## monoclinic Rb2LiVCl6 (space group C2/m)
r2SCAN+U and HSE06 results
highest polar LO phonon frequency: 359 cm-1